Simulation summary

When FeSn (#51) is calculated with DFT (r2SCAN), the net magnetic moment is 2.5 μB per formula unit.
We ran DFT (PBEsol) on TiCo$_3$Al$_2$ (#123) and found that its net magnetic moment is 0.39 μB per formula unit.